DFT results

r²SCAN+rVV10 run on TaNiTe2 [Pmna] finished: modulus of the tantalum nuclear quadrupole coupling e²Qq/h = 1325 MHz, highest nuclear quadrupole resonance frequency of tantalum = 283 MHz